Computed values

Q: What does r²SCAN with hybrid band edges give for Zr0.7La0.3O1.13N0.48/single-layer MoS2 (remark: a learned potential made the glass; this method failed its lab check)?
A: The electron barrier is 2.581 eV and the hole barrier is -0.789 eV.

Q: What does r²SCAN+rVV10 with HSE06 band edges give for cubic MgSe(100) with a cubic ScPd3(100) overlayer (remark: this method failed a lab check: a barrier's change between two metals on one substrate)?
A: The electron barrier is 1.00 eV and the hole barrier is 1.54 eV.